Simulation summary

r2SCAN+rVV10 gives orthorhombic Cs₂CrTiS₄ (Fddd) a magnetic moment on the chromium atom of 3.00 μ_B and a magnetic moment on the titanium atom of 0.33 μ_B. r2SCAN+U predicts that tetragonal K₃NpO₂F₅ (I4₁/amd) has a magnetic moment on the neptunium atom of 0.80 μ_B and a magnetic moment on the oxygen atom of -0.04 μ_B.